Computed values

Calculations on trigonal Sr3PuRe2N8 (P-3m1) with DFT (r2SCAN) yield a Vzz(Re) of -8.31 ×10²¹ V/m², a Re quadrupolar asymmetry parameter ηQ of 0.01, an abs(CQ) for Re of 390 MHz and a highest Re NQR frequency of 117 MHz.
Calculations on monoclinic Gd(SH)S (P21/m) with DFT (r2SCAN) yield a Vzz(Gd) of -2.71 ×10²¹ V/m², a Gd quadrupolar asymmetry parameter ηQ of 0.12, an abs(CQ) for Gd of 83.3 MHz, a highest Gd NQR frequency of 41.7 MHz, a Vzz(H) of 2.20 ×10²¹ V/m² and a H quadrupolar asymmetry parameter ηQ of 0.01.
With DFT (r2SCAN), we obtain for orthorhombic K2ZnSi2O6 (C2221) a Vzz(K) of 2.27 ×10²¹ V/m², a K quadrupolar asymmetry parameter ηQ of 0.63, an abs(CQ) for K of 3.31 MHz, a highest K NQR frequency of 1.76 MHz, a Vzz(Zn) of 2.70 ×10²¹ V/m² and a Zn quadrupolar asymmetry parameter ηQ of 0.31.
With DFT (r2SCAN), we obtain for HoMoO4F (P21/c) a Vzz(Mo) of 5.70 ×10²¹ V/m², a Mo quadrupolar asymmetry parameter ηQ of 0.76, an abs(CQ) for Mo of 3.03 MHz, a highest Mo NQR frequency of 0.835 MHz, a Vzz(F) of -2.78 ×10²¹ V/m² and a F quadrupolar asymmetry parameter ηQ of 0.73.
With DFT (r2SCAN), we obtain for orthorhombic Ag2Au5Al (Pbam) a Vzz(Ag) of 0.76 ×10²¹ V/m², an Ag quadrupolar asymmetry parameter ηQ of 0.68, a Vzz(Al) of 1.26 ×10²¹ V/m², an Al quadrupolar asymmetry parameter ηQ of 0.32, an abs(CQ) for Al of 4.48 MHz and a highest Al NQR frequency of 1.32 MHz.
Calculations on LaCr2Si2C (P4/mmm) with DFT (r2SCAN) yield a Vzz(La) of -7.32 ×10²¹ V/m², a La quadrupolar asymmetry parameter ηQ of 0.00, an abs(CQ) for La of 36.4 MHz, a highest La NQR frequency of 7.81 MHz, a Vzz(Cr) of -4.27 ×10²¹ V/m² and a Cr quadrupolar asymmetry parameter ηQ of 0.08.
Calculations on orthorhombic TiNbP (Pnma) with DFT (r2SCAN) yield a Vzz(Ti) of -1.34 ×10²¹ V/m², a Ti quadrupolar asymmetry parameter ηQ of 0.91, an abs(CQ) for Ti of 7.97 MHz, a highest Ti NQR frequency of 1.56 MHz, a Vzz(Nb) of -1.98 ×10²¹ V/m² and a Nb quadrupolar asymmetry parameter ηQ of 0.37.
With r2SCAN+rVV10, we obtain for trigonal La2H2ICl3 (P3m1) a Vzz(I) of 7.99 ×10²¹ V/m², an I quadrupolar asymmetry parameter ηQ of 0.00, an abs(CQ) for I of 133 MHz and a highest I NQR frequency of 39.9 MHz.
Calculations on rhombohedral Rb2USb3O12 (R-3m) with DFT (r2SCAN) yield a Vzz(Rb) of -0.01 ×10²¹ V/m², a Vzz(Sb) of 4.37 ×10²¹ V/m², a Sb quadrupolar asymmetry parameter ηQ of 0.41, an abs(CQ) for Sb of 57.4 MHz and a highest Sb NQR frequency of 16.7 MHz.
With DFT (r2SCAN), we obtain for monoclinic SrAu2Sn2 (C2/m) a Vzz(Sr) of -2.95 ×10²¹ V/m², a Sr quadrupolar asymmetry parameter ηQ of 0.24, an abs(CQ) for Sr of 21.7 MHz, a highest Sr NQR frequency of 3.60 MHz, a Vzz(Sn) of 8.17 ×10²¹ V/m² and a Sn quadrupolar asymmetry parameter ηQ of 0.35.
With DFT (r2SCAN), we obtain for orthorhombic IrPSe (Pbca) a Vzz(P) of 10.0 ×10²¹ V/m², a P quadrupolar asymmetry parameter ηQ of 0.05, a Vzz(Se) of 13.6 ×10²¹ V/m² and a Se quadrupolar asymmetry parameter ηQ of 0.23.
Calculations on hexagonal NbMn3B2 (P6/mmm) with DFT (r2SCAN) yield a Vzz(Nb) of -7.97 ×10²¹ V/m², a Nb quadrupolar asymmetry parameter ηQ of 0.00, an abs(CQ) for Nb of 61.6 MHz, a highest Nb NQR frequency of 10.3 MHz, a Vzz(Mn) of -7.48 ×10²¹ V/m² and a Mn quadrupolar asymmetry parameter ηQ of 0.33.
With DFT (r2SCAN), we obtain for orthorhombic BaRhGa4 (Pmma) a Vzz(Ba) of -6.40 ×10²¹ V/m², a Ba quadrupolar asymmetry parameter ηQ of 0.50, an abs(CQ) for Ba of 36.5 MHz, a highest Ba NQR frequency of 19.0 MHz, a Vzz(Rh) of 1.55 ×10²¹ V/m² and a Rh quadrupolar asymmetry parameter ηQ of 0.60.
With DFT (r2SCAN), we obtain for orthorhombic Y2NiPd (Pmn21) a Vzz(Ni) of 2.89 ×10²¹ V/m², a Ni quadrupolar asymmetry parameter ηQ of 0.73, an abs(CQ) for Ni of 11.3 MHz, a highest Ni NQR frequency of 6.15 MHz, a Vzz(Pd) of -7.27 ×10²¹ V/m² and a Pd quadrupolar asymmetry parameter ηQ of 0.48.
Calculations on monoclinic TlIF4 (C2/c) with DFT (r2SCAN) yield a Vzz(Tl) of -3.12 ×10²¹ V/m², a Tl quadrupolar asymmetry parameter ηQ of 0.46, a Vzz(I) of -222 ×10²¹ V/m², an I quadrupolar asymmetry parameter ηQ of 0.01, an abs(CQ) for I of 3701 MHz and a highest I NQR frequency of 1110 MHz.
With DFT (r2SCAN), we obtain for orthorhombic Sr2Pd9Al16 (Immm) a Vzz(Sr) of -3.45 ×10²¹ V/m², a Sr quadrupolar asymmetry parameter ηQ of 0.17, an abs(CQ) for Sr of 25.4 MHz and a highest Sr NQR frequency of 4.22 MHz.